Simulation summary

Calculations on CaCs2SSe3Zn2 (Cm, no. 8) with DFT (r2SCAN) yield a formation energy of -1.42 eV/atom.